First-principles data

PBEsol+DMFT at 600 K run on Al1 O5 Ti2 in Cmcm finished: magnetic ions' share of the states at the poorer edge of the gap by DMFT, taken as 0 if there is no gap or a wide band sets it = 0.00 %
r²SCAN+U+rVV10 run on KNa2TiCl6 in P1 finished: net moment = 0.10 μB/atom
r²SCAN with HSE06 band edges run on ordered In₀.₇₅Al₀.₂₅P in P-43m, P-site vacancy (V_{P}), in the growth that favours it most (remark: further charges may be stable) finished: formation energy with Fermi level in mid gap = 2.34 eV
HSE06 run on B5 N4 P1 in I-4, (100) face, 6.0 Å film finished: surface ionization energy = 5.87 eV
optB88-vdW run on Cu3Au-type Pd₃Sn, Ca at the Pd position (Ca_{Pd}), 1 in 24 (remark: doubtful: it includes the strain energy of another functional's geometry) finished: substitution energy = -0.53 eV
r²SCAN run on S in place of As at the interface of In0.25Ga0.75As on GaAs(001), 1.56×10¹⁴ per cm² finished: segregation energy (from the interior of GaAs) = -0.15 eV, segregation energy (from the interior of In0.25Ga0.75As) = 0.05 eV, partition energy (inside In0.25Ga0.75As less inside GaAs) = -0.19 eV
r²SCAN+rVV10 run on Zr(0001) on an YPtSb(100) substrate finished: shortest distance across = 2.56 Å, interface dipole = 0.54 eV
r²SCAN with HSE06 band edges run on half-Heusler TiCoSb, Sb-site vacancy (V_{Sb}), in the growth that favours it most finished: formation energy with Fermi level in mid gap = 4.70 eV